Simulation summary

- SiN0.22 glass (ρ = 2.577 g/cm³): r²SCAN+rVV10 (remark: a learned potential made the glass; this method failed its lab check; its conductivities tend to be low) harmonic (Allen-Feldman) thermal conductivity at 100 K 0.447 W/mK, harmonic (Allen-Feldman) thermal conductivity at 150 K 0.611 W/mK, harmonic (Allen-Feldman) thermal conductivity at 200 K 0.709 W/mK, harmonic (Allen-Feldman) thermal conductivity at 250 K 0.769 W/mK, harmonic (Allen-Feldman) thermal conductivity at 400 K 0.850 W/mK, harmonic (Allen-Feldman) thermal conductivity at 500 K 0.872 W/mK
- CaB2S4 (P2_1/c): DFT (r2SCAN) electron DOS mass m_de 1.7 m_0, N_C (300 K) 5.8e+19 cm^-3, energy offset of the second conduction band from the first 0.01 eV, effective mass (holes) 2.0 m_0, hole DOS mass m_dh 4.7 m_0, effective DOS N_v (T = 300 K) 2.5e+20 cm^-3
- In9Ni4Y11 (Cmmm), (100) facet, top layer 2 In (out of Ni2In2), then a half-occupied layer of Y, Y, 2 Ni (out of Ni2In2) and 2 In: DFT (r2SCAN) mean in-plane tensile surface stress 0.4 N/m
- Cu3Er2RbSe5 (Cmcm): r²SCAN+rVV10 ρ 6.82 g/cm3, E_hull (compound itself excluded from the hull) 0 meV/atom
- BaSi2O5 (C2/c), F on O's site, site 8f at 0.23 0.01 0.91, in the growth that favours it most: r²SCAN with HSE06 band edges defect formation energy E^f for a mid-gap Fermi level -0.06 eV
- Mg3PdAl3Si2 (P-62m): DFT (r2SCAN) electric field gradient V_zz at Si -0.64 ×10²¹ V/m², (V_xx − V_yy)/V_zz at the Si site 0.00
- Ga2Ir2FeTi2Mg (P-4m2), neutral Ti-on-Ga antisite defect, supercell size: 32 atoms, reference: pure elements: MACE-MPA-0 (machine-learned potential) formation energy E_f 0.19 eV
- SnZnCu2S4 (Pmn2_1), 300 K: DFT (r2SCAN) force from third-order IFCs as % of that from second-order IFCs at classical thermal displacements 22, percent of heat-carrying phonon scattering due to four-phonon processes 17, percentage of lattice thermal conductivity from wave-like tunnelling 2
- Hf2Ti3In2 (C2/m): DFT (r2SCAN) E_form -0.14 eV/atom
- C14H24Cl12MnN8Nb6 (Fm-3m): r²SCAN + spin-orbit coupling m_orb(Mn) for M ∥ a -0.003 Bohr magnetons
- PbIr2B2 (I4/mmm): OFR2 (remark: doubtful) D(E) averaged from about 0.2 eV below to about 0.2 eV above E_F 0.505 states/eV per atom
- InNi6Sc12 (Im-3): DFT (r2SCAN) V/N 19.3 A^3/atom
- Cs2GeCl4 (Pnma), gap: HSE06: the Bethe-Salpeter equation (on r²SCAN's bands, from HSE06's gap) first bright exciton energy (based on the HSE06 gap) 3.36 eV
- rhombohedral PtCoO2(0001) on cubic Si(111): r²SCAN+rVV10 (remark: this method failed a lab check: work of separation) ideal work of separation (W_sep) 4.94 J m-2
- PtSr2K3O6 (C2/m): DFT (r2SCAN) E_form -1.79 eV/atom
- Ca2Sn3 (Cmce): DFT (r2SCAN) color coordinate L* 78, color coordinate a* 2, colour coordinate b* -4, C*_ab 5
- ScOCl (Pmmn), Sc self-interstitial: r²SCAN+rVV10 with HSE06 band edges (remark: further charges may be stable) ZPL position for hole capture by a center of charge +2 3.10 eV
- CdSnGeAsP (P1): DFT (r2SCAN) mean phonon frequency 160 cm^-1, Debye characteristic temperature from the first moment of the phonon spectrum 308 K, width of the largest phonon bandgap 37 cm^-1, zero-point energy 29.8 meV/atom, c_V(298 K) 0.286 kJ/(kg K)
- HgZnSe2 (I-42d): r²SCAN+rVV10 calculated spin-orbit-corrected direct band-gap energy 0.36 eV
- C36H30As2N2O4Pd (P-1): r²SCAN+rVV10 electric field gradient V_zz at N -6.77 ×10²¹ V/m², (V_xx − V_yy)/V_zz at the N site 0.27, size of the N NMR quadrupolar coupling C_Q 3.34 MHz, frequency of the uppermost N NQR line 2.73 MHz, electric field gradient V_zz at As -13.7 ×10²¹ V/m², (V_xx − V_yy)/V_zz at the As site 0.07
- RhSc4Sb (P2_1/m): DFT (r2SCAN) E_form -0.72 eV/atom
- CaSi6N8 (Imm2): DFT (r2SCAN) (remark: signs depend on the cell's orientation) SHG coefficient d33 2.70 pm/V, SHG coefficient d32 -1.83 pm/V, SHG coefficient d31 0.27 pm/V
- PrB2O4Cl (P2_1): hybrid DFT (HSE06) (remark: 4f levels left out) calculated band gap 6.10 eV
- Ir3MgSi7 (R-3c), (10-11) facet, top layer IrSi, then Mg and, on the other side, top layer Si, then Si, IrSi and Si: DFT (r2SCAN) averaged surface energy E_surf 1.65 J m-2, half the trace of the mean surface stress tensor (tensile positive) 1.3 N/m